Calculated properties

1. Ir2RhAl3 (Cmmm): PBEsol conventional cell volume 159.4 Å³, number of atoms in the cell 12